NpPd2Si2 [I4/mmm], biaxially strained by +3.6% in the (110) plane, cell otherwise fixed
functional: r²SCAN-L
remark: not the ground state
magnetization M: 0.8 μB/atom